r2SCAN+U predicts that NaYNiWO6 (P2_1, no. 4) has an E above hull of 8 meV per atom and a density ρ of 6.60 g/cm^3.
r2SCAN meta-GGA gives La2RhGe3 (Fmmm, no. 69) an avg. Bader charge (La) of 1.56 e, an avg. Bader charge (Rh) of -1.04 e and an avg. Bader charge (Ge) of -0.69 e.
r2SCAN+rVV10 gives LiZn(110) on Cu(110), coincidence cell 2 an ideal work of separation of 2.71 J/m², a minimum interfacial distance of 2.44 angstrom and a V_CPD of -0.825 eV.
DFT (PBEsol) gives Rh3Cu3Ni2 (Amm2, no. 38) an atomic volume of 12 Å³ per atom.
r2SCAN meta-GGA predicts that Pd6Au5In (Immm) has an E_form of -0.2 eV/atom.
r2SCAN+rVV10 predicts that Sr8Bi4H2O (I4/mmm, no. 139) has a principal EFG component V_zz at the O site of 4.58 ×10²¹ V/m², an O-site field-gradient asymmetry parameter of 0.00, a modulus of the oxygen nuclear quadrupole coupling e²Qq/h of 2.84 MHz, a highest O NQR frequency of 0.851 MHz, a principal EFG component V_zz at the H site of -0.026 ×10²¹ V/m² and a H-site field-gradient asymmetry parameter of 0.00.
r2SCAN meta-GGA predicts that Sr2Ga2Al3 (C2/m, no. 12) has an orbital-resolved DOS at E_F for Sr 4d (eV⁻¹ per Sr atom) of 0.44, an orbital-resolved DOS at E_F for Ga 4s (eV⁻¹ per Ga atom) of 0.020, an orbital-resolved DOS at E_F for Ga 4p (eV⁻¹ per Ga atom) of 0.39 and an orbital-resolved DOS at E_F for Al 3p (eV⁻¹ per Al atom) of 0.31.
r2SCAN meta-GGA predicts that ScMg5Pt6 (Cmmm) has a 44 component of the elastic stiffness tensor in Voigt notation of 84.5 GPa, a 55 component of the elastic stiffness tensor in Voigt notation of 82.1 GPa and a 66 component of the elastic stiffness tensor in Voigt notation of 82.0 GPa.
r2SCAN shifted to the HSE06 gap predicts that Li5AtCl4 (P3m1, no. 156) has a refractive index n (λ → ∞) of 1.70, an electronic dielectric constant of 2.88, a n at 589 nm of 1.73, a birefringence in the long-wavelength limit of 0.004, a double refraction for 589 nm light of 0.003 and a reciprocal dispersive power of 32.
r2SCAN+U predicts that Ca3Fe2W2O12 (R3m, no. 160) has an E above hull of 119 meV per atom and a density ρ of 5.61 g/cm^3.
r2SCAN+D3 predicts that omeiite (OsAs2) has an E_form of -0.3 eV/atom.
r2SCAN meta-GGA gives ScZrZn (I4mm) a Sc 3d orbital occupancy per atom of 1.9, a mean energy of the filled scandium 3d states measured from the Fermi level of -1.05 eV, a Zr 4d orbital occupancy per atom of 3.4, a mean energy of the filled zirconium 4d states measured from the Fermi level of -1.15 eV, a Zn 3d orbital occupancy per atom of 9.9 and a mean energy of the filled zinc 3d states measured from the Fermi level of -7.19 eV.